TiSn2Se6 [C2/m] / r2SCAN+rVV10 / main component Vzz of the EFG tensor at Ti: -1.20 ×10²¹ V/m² / EFG asymmetry (Ti): 0.45 / modulus of the titanium nuclear quadrupole coupling e²Qq/h: 7.15 MHz / position of the highest-frequency peak in the titanium NQR spectrum: 1.50 MHz / main component Vzz of the EFG tensor at Sn: 3.70 ×10²¹ V/m² / EFG asymmetry (Sn): 0.19
PdGeF₆ [P3̄1c, no. 163] / DFT-r2SCAN / number of electrons in occupied 2p states per F atom: 5.6 / fluorine 2p band centre (filled states only, valence band top at zero): -3.37 eV
Ru₂Ge₃ [Pbcn, no. 60], holes in the valence band / r2SCAN + spin-orbit coupling (remark: The undoped crystal's own electrons and holes change the coefficient by 10 μV/K or more up to 10¹⁸ per cm³ at 600 K and up to 10¹⁹ at 900 K, and the second set's often at heavier doping and lower temperature too. Those values hang on the gap, and on giving electrons and holes the same relaxation time. In the DFT code and without spin-orbit coupling, HSE06 gives these bands a gap of 0.87 eV) / thermoelectric power at 300 K and a carrier density of 1e+18 cm⁻³: 334 μV K⁻¹ / thermoelectric power at 300 K and a carrier density of 1e+19 cm⁻³: 154 μV K⁻¹ / thermoelectric power at 300 K and a carrier density of 1e+20 cm⁻³: 43 μV K⁻¹ / thermoelectric power at 300 K and a carrier density of 1e+21 cm⁻³: 32 μV K⁻¹
Co₂Mg₃(310) surface [P4₁32, no. 213] / DFT-r2SCAN / WF: 3.68 eV